Computed values

CoMn4Ta5 [P4/mmm], at a pressure of 16 GPa; r2SCAN; a-axis length: 2.995 Å; cell length c: 14.97 Å; ρ: 14.64 g/cm3; nearest-neighbor distance averaged over all atoms: 2.587 Å; ⟨d_NN⟩ (Co site, 8-fold coordination): 2.608 Å
GaIn2Na [Pnma]; r²SCAN+rVV10; bulk elastic modulus: 39 GPa
LiBaYCd3Sb4 [P21/m]; HSE06; computed band-gap energy: 0.52 eV
Ag5Br4F [R3m]; r²SCAN+rVV10; electron effective mass m*: 0.31 m₀